Calculated properties

compound, symmetry, system, method, result, measured
Li5Cr2H13, C2/m, -, "PET-OMat, harmonic (on a structure that the potential relaxed and DFT didn't)", "ω_upper/ω_lower of the lowest phonon gap (MLIP, 1 if none) 1.04; vibrational zero-point energy calculated with a machine learning force field 140.4 meV per atom; MLIP vibrational entropy S_vib at 298 K 208 J/(mol K); harmonic heat capacity at 298 K by a learned potential 238 J/(mol K)", -
TiVH3, P4/nmm, element: H, "PET-MAD, harmonic (on a structure that the potential relaxed and DFT didn't)", "ω_upper/ω_lower of the lowest phonon gap (MLIP, 1 if none) 3.24; vibrational zero-point energy calculated with a machine learning force field 158.5 meV per atom; MLIP vibrational entropy S_vib at 298 K 52.0 J/(mol K); harmonic heat capacity at 298 K by a learned potential 51.5 J/(mol K); average vibrational frequency of H from a machine-learning potential 1263 cm⁻¹; √⟨u²⟩ per Cartesian direction for H at T = 298 K (machine-learned force field) 0.126 Å", -
FeVO4, Cc, -, "a learned potential, harmonic, on a structure that the potential relaxed and DFT didn't", "ω_upper/ω_lower of the lowest phonon gap (MLIP, 1 if none) 1.1; vibrational zero-point energy calculated with a machine learning force field 73.3 meV per atom; MLIP vibrational entropy S_vib at 298 K 100.2 J/(mol K)", -
Na3VO4, I-42m, -, "PET-OMat, harmonic (on a structure that the potential relaxed and DFT didn't)", "ω_upper/ω_lower of the lowest phonon gap (MLIP, 1 if none) 1.2; vibrational zero-point energy calculated with a machine learning force field 59.4 meV per atom; MLIP vibrational entropy S_vib at 298 K 186.4 J/(mol K); harmonic heat capacity at 298 K by a learned potential 160.0 J/(mol K)", Na3VO4 (hexagonal): standard entropy = 190.1 J/(mol K) (298 K); Na3VO4 (phase not stated): heat capacity = 172.5 J/(mol K) (298 K)
RbBaGdH6, P-6, -, "PET-OMat, harmonic (on a structure that the potential relaxed and DFT didn't)", "ω_upper/ω_lower of the lowest phonon gap (MLIP, 1 if none) 3.45; vibrational zero-point energy calculated with a machine learning force field 104.3 meV per atom; MLIP vibrational entropy S_vib at 298 K 156.6 J/(mol K); harmonic heat capacity at 298 K by a learned potential 125.1 J/(mol K)", -
La2Cu, C2/m, -, "a learned potential, harmonic, on a structure that the potential relaxed and DFT didn't", "ω_upper/ω_lower of the lowest phonon gap (MLIP, 1 if none) 1; vibrational zero-point energy calculated with a machine learning force field 16.7 meV per atom; MLIP vibrational entropy S_vib at 298 K 146.4 J/(mol K)", -
Ni6Ge2Si, P-62m, -, "a learned potential, harmonic, on a structure that the potential relaxed and DFT didn't", "ω_upper/ω_lower of the lowest phonon gap (MLIP, 1 if none) 1.03; vibrational zero-point energy calculated with a machine learning force field 39.1 meV per atom; MLIP vibrational entropy S_vib at 298 K 257.4 J/(mol K)", -
Sc3FeC4, Immm, -, "a learned potential, harmonic, on a structure that the potential relaxed and DFT didn't", "ω_upper/ω_lower of the lowest phonon gap (MLIP, 1 if none) 1.16; vibrational zero-point energy calculated with a machine learning force field 79.6 meV per atom; MLIP vibrational entropy S_vib at 298 K 116.8 J/(mol K)", -
La3HgN, Imma, -, "PET-MAD, harmonic (on a structure that the potential relaxed and DFT didn't)", "ω_upper/ω_lower of the lowest phonon gap (MLIP, 1 if none) 1.26; vibrational zero-point energy calculated with a machine learning force field 21.5 meV per atom; MLIP vibrational entropy S_vib at 298 K 232.0 J/(mol K); harmonic heat capacity at 298 K by a learned potential 120.0 J/(mol K)", -
NaAlF4, I41/a, -, "a learned potential, harmonic, on a structure that the potential relaxed and DFT didn't", "ω_upper/ω_lower of the lowest phonon gap (MLIP, 1 if none) 1.19; vibrational zero-point energy calculated with a machine learning force field 62.5 meV per atom; MLIP vibrational entropy S_vib at 298 K 121.2 J/(mol K)", -
BaMg2As2, I4/mmm, element: Ba, "a learned potential, harmonic, on a structure that the potential relaxed and DFT didn't", "ω_upper/ω_lower of the lowest phonon gap (MLIP, 1 if none) 1.15; vibrational zero-point energy calculated with a machine learning force field 31.8 meV per atom; MLIP vibrational entropy S_vib at 298 K 174.5 J/(mol K); average vibrational frequency of Ba from a machine-learning potential 66 cm⁻¹; √⟨u²⟩ per Cartesian direction for Ba at T = 298 K (machine-learned force field) 0.124 Å", -
LaNi5H3, P6mm, element: H, "PET-OMat, harmonic (on a structure that the potential relaxed and DFT didn't)", "ω_upper/ω_lower of the lowest phonon gap (MLIP, 1 if none) 1.31; vibrational zero-point energy calculated with a machine learning force field 84.4 meV per atom; MLIP vibrational entropy S_vib at 298 K 237.6 J/(mol K); harmonic heat capacity at 298 K by a learned potential 162.9 J/(mol K); average vibrational frequency of H from a machine-learning potential 1061 cm⁻¹; √⟨u²⟩ per Cartesian direction for H at T = 298 K (machine-learned force field) 0.199 Å", -
Lu5YCu4, P4/mmm, element: Y, "a learned potential, harmonic, on a structure that the potential relaxed and DFT didn't", "ω_upper/ω_lower of the lowest phonon gap (MLIP, 1 if none) 1; vibrational zero-point energy calculated with a machine learning force field 18.5 meV per atom; MLIP vibrational entropy S_vib at 298 K 448 J/(mol K); average vibrational frequency of Y from a machine-learning potential 110 cm⁻¹; √⟨u²⟩ per Cartesian direction for Y at T = 298 K (machine-learned force field) 0.099 Å", -
Sr2CdZrO5, Ima2, -, "PET-MAD, harmonic (on a structure that the potential relaxed and DFT didn't)", "ω_upper/ω_lower of the lowest phonon gap (MLIP, 1 if none) 1; vibrational zero-point energy calculated with a machine learning force field 50.8 meV per atom; MLIP vibrational entropy S_vib at 298 K 234.0 J/(mol K); harmonic heat capacity at 298 K by a learned potential 189.0 J/(mol K)", -
CsY5CoI8, P4/m, -, "PET-OMat, harmonic, on a structure that the potential relaxed and DFT didn't", "ω_upper/ω_lower of the lowest phonon gap (MLIP, 1 if none) 1.15; vibrational zero-point energy calculated with a machine learning force field 16.5 meV per atom; MLIP vibrational entropy S_vib at 298 K 770 J/(mol K)", -
KBSe3, Cc, -, "PET-MAD, harmonic (on a structure that the potential relaxed and DFT didn't)", "ω_upper/ω_lower of the lowest phonon gap (MLIP, 1 if none) 1.14; vibrational zero-point energy calculated with a machine learning force field 40.2 meV per atom; MLIP vibrational entropy S_vib at 298 K 178.0 J/(mol K); harmonic heat capacity at 298 K by a learned potential 109.5 J/(mol K)", -